{"formula": "ZrN (B1) with the N-richness parameter set to 0.75", "xc": "PBE (five facets)", "share of {100} facets [%]": 60.4, "mean work function [eV]": 3.95, "mean surface stress [N/m]": -0.246}